Calculated properties

compound & symmetry & theory & result \\
\hline
trigonal Cr$_{4}$V$_{2}$O$_{9}$ & P$\bar{3}$c1 & r2SCAN+U & phonon entropy at 50 K 4 J/(mol K); phonon entropy at 100 K 30 J/(mol K); phonon entropy at 200 K 120 J/(mol K); phonon entropy at 298 K 214 J/(mol K); phonon entropy at 600 K 434 J/(mol K); phonon entropy at 1000 K 614 J/(mol K) \\
cubic In$_{31}$AlN$_{32}$ & Pm$\bar{3}$m & r2SCAN, harmonic, at constant volume & C$_{V}$(298 K) from r2SCAN harmonic phonons 1338 J/(mol K) \\